ensemble Monte Carlo (on r²SCAN's valleys corrected by HSE06) predicts that ordered In$_{0.5}$Al$_{0.5}$P in No. 122 (bands: hse06, direction: fastest, kelvin: 300, field: 100, length: 50) has a maximum drift velocity of electrons of 1.19 10⁷ cm/s, a field at which electrons reach 90% of their maximum velocity of 35 kV/cm, a fall of the electrons' velocity between the field of its maximum and twice that field of 9 %, a drift velocity of electrons at 100 kV/cm of 1.14 10⁷ cm/s, a mean energy of electrons at 100 kV/cm of 0.228 eV and a mean velocity of electrons over their first 50 nm at 100 kV/cm of 1.43 10⁷ cm/s.

ensemble Monte Carlo (on r²SCAN's valleys corrected by HSE06, with an input set by hand) gives InSbTe$_3$ in No. 160 (bands: hse06, direction: fastest, kelvin: 300, field: 100, length: 50, deformation: 0.5) (remark: with an input chosen by hand) a maximum drift velocity of electrons of 0.591 10⁷ cm/s, a field at which electrons reach 90% of their maximum velocity of 15 kV/cm and an electron mobility along the field by Monte Carlo of 480 cm²/(V s).